## CaRuN3 (Cmcm)
PBEsol+DMFT results
electronic heat capacity coefficient: 5.860 mJ/(mol K²)

## Ti3PO2 (P-3m1)
PBEsol+DMFT results
electronic heat capacity coefficient: 15.618 mJ/(mol K²)